* kesterite Cu2ZnSnSe4: DFT (r2SCAN) unit cell volume 369.9 Å³, number of formula units Z 2
* Sr2Sc2O5 [P-3m1]: DFT (r2SCAN) unit cell volume (9 atoms) 120.5 Å³
* LiZnSeH [R-3m]: DFT (PBEsol) unit cell volume (hexagonal axes) 375.1 Å³, number of atoms in the cell 24
* NaLi5P2 [P4/mmm]: LAK unit cell volume 111.3 Å³, number of atoms in the cell 8
* ScRhTe [F-43m]: DFT (r2SCAN) unit cell volume (Z = 4) 247.9 Å³
* Ti6ON2 [P-31m]: DFT (r2SCAN) unit cell volume (9 atoms) 110.3 Å³
* PtCoNi2Al4 [Amm2]: PET-OMat-S (machine-learned potential) unit cell volume 202.0 Å³, number of atoms in the cell 16
* ScGe2 [Cmcm]: DFT (LDA) unit cell volume 206.9 Å³, number of atoms in the cell 12
* Cu2MgSiS4 [Pmn21]: DFT (PBEsol) unit cell volume (Z = 2) 293.1 Å³
* ZnSiN2 [P3m1]: PET-MAD-S 1.6+D3(BJ) (machine-learned potential) unit cell volume (4 atoms) 41.26 Å³
* YSc2CuAl3Ge2 [Amm2]: DFT (r2SCAN) unit cell volume 323.8 Å³, number of atoms in the cell 18, volume per atom 17.99 Å³
* TaFeB [Pnma]: DFT (r2SCAN) unit cell volume 133.7 Å³, number of atoms in the cell 12
* Na2CdSiSe4 [I-42m]: DFT (r2SCAN) unit cell volume 446.9 Å³, number of formula units Z 2
* GaBP2 [P3m1]: SevenNet-l3i5 (machine-learned potential) unit cell volume (4 atoms) 63.57 Å³
* Bi2SeTe2 [R-3m]: PBE+D3(BJ) unit cell volume (hexagonal axes) 475.6 Å³, number of formula units Z 3
* KLaO2 [R-3m]: DFT (PBEsol) unit cell volume (hexagonal axes) 218.5 Å³, number of formula units Z 3, volume per atom 18.21 Å³